Simulation summary

Task: estimate the first-order quasi-harmonic phonons in HSE06 (with r2SCAN's k-mesh correction) result for orthorhombic Ga₂SrS₄ in Cccm.
Answer: mean atomic volume at 300 K from the HSE06 hybrid functional with lattice vibrations included 24.37 Å^3/atom and absolute ratio of negative- to positive-Grüneisen mode contributions to thermal expansion at 300 K (HSE06) 0.00 %